First-principles data

formula  symmetry  case  theory  result
orthorhombic Ti₄PtC₂  Cmcm, orthorhombic  -  DFT-r2SCAN  Drude plasma frequency 3.47 eV; Fermi-surface rms average of vF 3.62 ×10⁵ m/s; ρλ 15.9 ×10⁻¹⁶ Ω m²; smallest principal plasma frequency 1.93 eV; maximum Drude plasma frequency 5.16 eV; resistivity scaling figure of merit ρλ for the best axis 7.71 ×10⁻¹⁶ Ω m²
monoclinic TaNbO₅  Cc, monoclinic  n-type conduction  HSE06 with spin–orbit coupling  thermoelectric power at 300 K and a carrier density of 1e+18 cm⁻³ -540 μV K⁻¹; thermoelectric power at 300 K and a carrier density of 1e+19 cm⁻³ -343 μV K⁻¹; thermoelectric power at 300 K and a carrier density of 1e+20 cm⁻³ -160 μV K⁻¹; thermoelectric power at 300 K and a carrier density of 1e+21 cm⁻³ -52 μV K⁻¹